Within r2SCAN+rVV10, HoVO4 (#141) is found to have a volume of the unit cell of 311.0 Å³ and a number of formula units Z of 4.
Within DFT-r2SCAN, ordered Sn0.625Ge0.125Si0.25 (#8) is found to have a volume of the unit cell of 471.9 Å³ and a number of atoms in the cell of 16.
Sr2La3N3H4 (#139) was studied in DFT-r2SCAN, where its volume of the unit cell (24 atoms) equals 404.4 Å³ and its volume per atom equals 16.85 Å³.
Within HSE12, MgSc2Fe (#123) is found to have a volume of the unit cell of 76.91 Å³ and a number of atoms in the cell of 4.